Simulation summary

cubic VSi (#198) by DFT (r2SCAN) -> volume of the conventional unit cell 104.6 Å³, number of atoms in the cell 8